r2SCAN meta-GGA run on orthorhombic BeAg2PbTe4 (#40) finished: density ρ = 6.221 g/cc, average nearest-neighbor distance = 2.625 angstrom, unit-cell parameter a = 8.813 angstrom, b lattice parameter = 8.987 angstrom, lattice parameter c = 12.70 angstrom, average of the 4 shortest interatomic distances from the Pb site = 2.942 angstrom
r2SCAN+rVV10 run on a-WO3–TiO2–TeO2 (33 mol% WO3, 16 mol% TiO2, 51 mol% TeO2) (remark: a learned potential made the glass) finished: density ρ = 5.657 g/cc, tensile modulus = 49.126 GPa, mean number of nearest neighbours around a cation = 4.740, bond length (mean) = 1.921 angstrom, formation energy = -1.861 eV atom⁻¹
r2SCAN meta-GGA run on tetragonal ScCoGa4Ge (#123) finished: density ρ = 6.77 g/cc, cohesion energy = 3.79 eV atom⁻¹, DOS(EF) = 0.372 per eV per atom
r2SCAN meta-GGA run on trigonal Zr6CN2 (#162) finished: density ρ = 6.50 g/cc
r2SCAN+D3(BJ) run on monoclinic La6SiC2I6 (#12) finished: density ρ = 5.460 g/cc, average nearest-neighbor distance = 2.970 angstrom, unit-cell parameter a = 7.305 angstrom, b lattice parameter = 12.65 angstrom, lattice parameter c = 11.11 angstrom, angle between the a and c axes of the conventional cell = 102.6 °
r2SCAN+rVV10 run on monoclinic TiSnWO7 (#8) finished: density ρ = 5.85 g/cc, ΔE vs. competing phases = 142 meV per atom, cohesion energy = 6.06 eV atom⁻¹
r2SCAN meta-GGA run on NdFeGe2 (P-1) finished: density ρ = 7.40 g/cc
r2SCAN meta-GGA run on Ni60Zr26Al14 metallic glass (remark: a learned potential made the glass) finished: density ρ = 7.423 g/cc, formation energy = -0.399 eV atom⁻¹
r2SCAN+rVV10 run on orthorhombic KGaSiSe4 (#23) finished: density ρ = 3.77 g/cc, ΔE vs. competing phases = -31 meV per atom, cohesion energy = 3.69 eV atom⁻¹
r2SCAN+rVV10 run on GeSbBr8 (R-3m) finished: density ρ = 3.88 g/cc, ΔE vs. competing phases = 46 meV per atom, cohesion energy = 2.43 eV atom⁻¹
r2SCAN+rVV10 run on orthorhombic CsEuScF7 (#63) finished: density ρ = 4.64 g/cc, ΔE vs. competing phases = 48 meV per atom, cohesion energy = 5.29 eV atom⁻¹
r2SCAN meta-GGA run on delafossite AgScO2 finished: density ρ = 5.57 g/cc, ΔE vs. competing phases = -32 meV per atom, cohesion energy = 5.64 eV atom⁻¹
HSE06 hybrid DFT run on cubic calcium scandium oxide (#227) finished: density ρ = 3.464 g/cc, average nearest-neighbor distance = 2.140 angstrom, unit-cell parameter a = 9.061 angstrom, average of the 6 shortest interatomic distances from the Sc site = 2.127 angstrom [experiment: CaSc2O4 (Pnma): density = 3.89 g/cm³]
r2SCAN+rVV10 run on a-Hf0.81Si0.19O1.17N0.55 (remark: a learned potential made the glass) finished: density ρ = 8.655 g/cc, tensile modulus = 152.126 GPa, mean number of nearest neighbours around a cation = 5.705, bond length (mean) = 2.070 angstrom, formation energy = -2.895 eV atom⁻¹
r2SCAN meta-GGA run on L12 Fe3Ga (Pm-3m) finished: density ρ = 8.16 g/cc, ΔE vs. competing phases = -26 meV per atom, cohesion energy = 4.33 eV atom⁻¹, DOS(EF) = 0.39 per eV per atom
r2SCAN+U run on tetragonal chromous oxide (#131) finished: density ρ = 4.80 g/cc, ΔE vs. competing phases = 79 meV per atom